DFT results

PBEsol run on rhombohedral Al2AsSb (R3m) finished: unit cell volume (hexagonal axes) = 311.2 Å³, number of formula units Z = 3, volume per atom = 25.93 Å³
r2SCAN+rVV10 run on zinc-blende CdSe (F-43m) finished: unit cell volume (Z = 4) = 227.2 Å³, volume per atom = 28.40 Å³
PET-OMat-S (machine-learned potential) run on orthorhombic TaTi2RuSi4 (Pmmm) finished: volume of the conventional unit cell = 117.4 Å³, number of atoms in the cell = 8
optB86b-vdW run on tetragonal Sc3O4Br (P4/mmm) finished: unit cell volume = 114.5 Å³, number of formula units Z = 1